Calculations on ordered TiPtS$_{1.5}$Se$_{2.5}$ [Pm] (+2.25% uniaxial strain along [001], other dimensions held) with rVV10 yield a lowest zone-center optical phonon frequency (negative if imaginary) of -83.43 1/cm.
With DFT (r2SCAN), we obtain for Sn$_3$Pb$_5$O$_{12}$ (tin lead oxide) [P1] (+0.5% biaxial strain in the (001) plane) a lowest zone-center optical phonon frequency (negative if imaginary) of 43.81 1/cm.
With PET-OMat-S (machine-learned potential), we obtain for MgAgInTe$_3$ (magnesium silver indium telluride) [Cm] a lowest zone-center optical phonon frequency (negative if imaginary) of 23.12 1/cm.
Calculations on AuSbS2 [Pm] with rev-vdW-DF2 yield a lowest zone-center optical phonon frequency (negative if imaginary) of 50.78 1/cm.